La2SiO5 [C2/c] was studied in r2SCAN+rVV10, where its total magnetic moment per formula unit equals 0.00 μB.
CaIn<sub>3</sub> [Pm-3m, #221] was studied in r2SCAN+rVV10, where its total magnetic moment per formula unit equals 0.00 μB.
AgScO<sub>2</sub> [P6<sub>3</sub>/mmc, #194] was studied in r2SCAN, where its total magnetic moment per formula unit equals 0.00 μB.
MnTa<sub>2</sub>F<sub>12</sub> [P-1, #2] was studied in LDA, where its total magnetic moment per formula unit equals 5.00 μB.
Ti<sub>2</sub>Nb<sub>2</sub>V<sub>3</sub>Zn<sub>5</sub> [P-6m2, #187] was studied in r2SCAN (remark: the magnetic order is undecided), where its total magnetic moment per formula unit equals 1.68 μB.
Cs4AgCl5 [Amm2] was studied in r2SCAN+rVV10, where its total magnetic moment per formula unit equals 0.00 μB.
Within AM05, D022 VPt3 [I4/mmm] is found to have a total magnetic moment per formula unit of 0.35 μB.
V<sub>2</sub>WO<sub>8</sub> [Cm, #8] was studied in r2SCAN, where its total magnetic moment per formula unit equals 0.00 μB.
IrPSe [Pbca, #61] was studied in HSE06+D3, where its total magnetic moment per formula unit equals 0.00 μB.
Within HSE06, LiVO<sub>2</sub> [I4<sub>1</sub>/a, #88] is found to have a total magnetic moment per formula unit of 0.00 μB.
Within r2SCAN, Ca<sub>3</sub>C<sub>3</sub>Cl<sub>2</sub> [Cmcm, #63] is found to have a total magnetic moment per formula unit of 0.00 μB.
AlSb [Pnnm, #58] was studied in r2SCAN+rVV10, where its total magnetic moment per formula unit equals 0.00 μB.